First-principles data

r²SCAN gives NbFeAs (space group Pnma) a C$_{11}$ of 258 GPa, a C$_{12}$ of 162 GPa, a C$_{13}$ of 113 GPa, a C$_{22}$ of 239 GPa, a C$_{23}$ of 121 GPa and a C$_{33}$ of 210 GPa.

r²SCAN gives MnSc$_2$Se$_4$ (space group C2/m) a C$_{44}$ of 38.3 GPa, a C$_{55}$ of 37.3 GPa, a C$_{66}$ of 21.5 GPa, a C$_{15}$ of -1.0 GPa, a C$_{25}$ of 1.1 GPa and a C$_{35}$ of -0.4 GPa.

r²SCAN predicts that Y$_2$IrAu$_3$Al$_4$ (space group P$\bar{4}$m2) has a C$_{11}$ of 163 GPa, a C$_{12}$ of 72.3 GPa, a C$_{13}$ of 107 GPa, a C$_{33}$ of 175 GPa, a C$_{44}$ of 55.3 GPa and a C$_{66}$ of 25.6 GPa.

r²SCAN predicts that CaYRh$_4$Sn$_2$ (space group P$\bar{6}$m2) has a C$_{11}$ of 183 GPa, a C$_{12}$ of 86.5 GPa, a C$_{13}$ of 49.8 GPa, a C$_{33}$ of 97.7 GPa and a C$_{44}$ of 33.5 GPa.

r²SCAN gives K2ZrF6 (space group C2/c) a C$_{44}$ of 18.5 GPa, a C$_{55}$ of 23.5 GPa, a C$_{66}$ of 20.1 GPa, a C$_{15}$ of 0.5 GPa, a C$_{25}$ of -8.6 GPa and a C$_{35}$ of -7.8 GPa.

r²SCAN predicts that Y2Pt4P3 (space group I-4m2) has a C$_{11}$ of 243 GPa, a C$_{12}$ of 110 GPa, a C$_{13}$ of 119 GPa, a C$_{33}$ of 264 GPa, a C$_{44}$ of 27.3 GPa and a C$_{66}$ of 18.1 GPa.

r²SCAN predicts that Cs2Ca2P6O18·2H2O (space group P21/c) has a C$_{44}$ of 11.9 GPa, a C$_{55}$ of 19.9 GPa, a C$_{66}$ of 13.7 GPa, a C$_{15}$ of 0.3 GPa, a C$_{25}$ of 3.1 GPa and a C$_{35}$ of 5.7 GPa.

r²SCAN gives HfTi4Ir (space group C2/m) a C$_{11}$ of 253 GPa, a C$_{12}$ of 89.1 GPa, a C$_{13}$ of 86.0 GPa, a C$_{22}$ of 228 GPa, a C$_{23}$ of 108 GPa and a C$_{33}$ of 227 GPa.

r²SCAN gives ZnInF4 (space group P1) a C$_{44}$ of 23.5 GPa, a C$_{55}$ of 35.2 GPa, a C$_{66}$ of 45.0 GPa, a C$_{14}$ of -0.3 GPa, a C$_{15}$ of -10.1 GPa and a C$_{16}$ of -5.4 GPa.

r²SCAN gives La$_2$Ag$_2$O$_2$TeS (space group P4mm) a C$_{11}$ of 144 GPa, a C$_{12}$ of 49.1 GPa, a C$_{13}$ of 50.6 GPa, a C$_{33}$ of 88.5 GPa, a C$_{44}$ of 30.9 GPa and a C$_{66}$ of 43.7 GPa.

r²SCAN predicts that Bi$_6$MgO$_4$(AsO$_4$)$_4$ (space group P$\bar{1}$) has a C$_{44}$ of 51.1 GPa, a C$_{55}$ of 36.6 GPa, a C$_{66}$ of 22.5 GPa, a C$_{14}$ of 3.1 GPa, a C$_{15}$ of -16.9 GPa and a C$_{16}$ of -6.7 GPa.

r²SCAN+rVV10 gives C13H9CdN5S5 (space group P-1) a C$_{11}$ of 10.5 GPa, a C$_{12}$ of 11.7 GPa, a C$_{13}$ of 8.1 GPa, a C$_{22}$ of 24.8 GPa, a C$_{23}$ of 9.1 GPa and a C$_{33}$ of 21.3 GPa.

r²SCAN gives CaNiCuZn (space group R3m) a C$_{11}$ of 155 GPa, a C$_{12}$ of 65.7 GPa, a C$_{13}$ of 23.6 GPa, a C$_{33}$ of 90.2 GPa, a C$_{44}$ of 15.1 GPa and a C$_{14}$ of 3.5 GPa.

r²SCAN gives Ti$_5$VRh$_6$ (space group Immm) a C$_{44}$ of 83.5 GPa, a C$_{55}$ of 127 GPa and a C$_{66}$ of 63.2 GPa.

r²SCAN predicts that weberite-type Sm$_3$TaO$_7$ (space group C222$_1$) has a C$_{44}$ of 106 GPa, a C$_{55}$ of 87.1 GPa and a C$_{66}$ of 76.0 GPa.

r²SCAN+U+rVV10 gives C12H16I3KMnO15 (space group P1) a C$_{11}$ of 38.5 GPa, a C$_{12}$ of 11.2 GPa, a C$_{13}$ of 14.3 GPa, a C$_{22}$ of 50.5 GPa, a C$_{23}$ of 20.6 GPa and a C$_{33}$ of 37.4 GPa.

r²SCAN predicts that La$_2$PdSi$_3$ (space group Fmmm) has a C$_{44}$ of 52.2 GPa, a C$_{55}$ of 66.5 GPa and a C$_{66}$ of 53.3 GPa.

r²SCAN predicts that Zr$_4$FeCo$_3$ (space group I4/mmm) has a C$_{11}$ of 217 GPa, a C$_{12}$ of 96.9 GPa, a C$_{13}$ of 79.3 GPa, a C$_{33}$ of 234 GPa, a C$_{44}$ of 59.9 GPa and a C$_{66}$ of 78.0 GPa.

r²SCAN predicts that CaNbO2N (space group Pmc21) has a C$_{11}$ of 329 GPa, a C$_{12}$ of 94.0 GPa, a C$_{13}$ of 88.2 GPa, a C$_{22}$ of 260 GPa, a C$_{23}$ of 70.6 GPa and a C$_{33}$ of 225 GPa.

r²SCAN predicts that Ti3P (space group P42/n) has a C$_{11}$ of 266 GPa, a C$_{12}$ of 99.5 GPa, a C$_{13}$ of 87.7 GPa, a C$_{33}$ of 268 GPa, a C$_{44}$ of 85.1 GPa and a C$_{66}$ of 90.7 GPa.

r²SCAN gives ErRuGa$_3$ (space group Pm$\bar{3}$m) a C$_{11}$ of 184 GPa, a C$_{12}$ of 95.5 GPa and a C$_{44}$ of 86.5 GPa.

r²SCAN gives Nb6Mo (space group C2/m) a C$_{11}$ of 253 GPa, a C$_{12}$ of 147 GPa, a C$_{13}$ of 152 GPa, a C$_{22}$ of 272 GPa, a C$_{23}$ of 140 GPa and a C$_{33}$ of 261 GPa.

r²SCAN predicts that Ca$_2$AgAl$_3$ (space group P6$_3$/mmc) has a C$_{11}$ of 127 GPa, a C$_{12}$ of 35.7 GPa, a C$_{13}$ of 26.3 GPa, a C$_{33}$ of 137 GPa and a C$_{44}$ of 46.5 GPa.

r²SCAN gives La$_2$RuIn$_8$ (space group P4/mmm) a C$_{11}$ of 122 GPa, a C$_{12}$ of 35.8 GPa, a C$_{13}$ of 40.4 GPa, a C$_{33}$ of 114 GPa, a C$_{44}$ of 40.6 GPa and a C$_{66}$ of 38.9 GPa.